Simulation summary

Task: estimate the DFT-HSE06 result for a substitutional In impurity at the Si site in Cu2MgSiSe4 (Pmn21, #31) (1 in 4).
Answer: computed max. energy gap near EF 1.941 eV and computed E_LUMO − E_HOMO 0.000 eV

In the lab, undoped CdGeAs2 (chalcopyrite, I-42d) shows a band gap of 0.53 eV (298 K).
Task: estimate the r²SCAN+D3(BJ)-ATM result for a substitutional Y impurity at the Cd site in chalcopyrite cadmium germanium arsenide (1 in 10).
Answer: computed max. energy gap near EF 0.293 eV and computed E_LUMO − E_HOMO 0.000 eV

Task: estimate the DFT-r2SCAN result for a substitutional Cl impurity at the O site (next to 4 Mg and 2 Ni) in NiMgO2 (Pmmm, #47) (1 in 24).
Answer: computed max. energy gap near EF 2.172 eV and computed E_LUMO − E_HOMO 0.000 eV

Q: What does r²SCAN+rVV10 give for In2YKCl6 (R3, #146) (remark: doubtful: it relaxed to a cell whose proportions differ from the given one's by over 8%)?
A: The computed max. energy gap near EF is 3.715 eV and the computed E_LUMO − E_HOMO is 3.715 eV.